Calculated properties

CsCl-type CoGa | r²SCAN | theoretical band-gap energy: 0.00 eV
monoclinic Ba2O18Ru4Ti3 (P21/c, no. 14) | HSE06 | theoretical band-gap energy: 1.79 eV
monoclinic Fe29Si5Tb4 (C2/m, no. 12) | r²SCAN (remark: 4f levels left out) | theoretical band-gap energy: 0.00 eV
PdCrO4 (Cmmm) | HSE06 | theoretical band-gap energy: 1.47 eV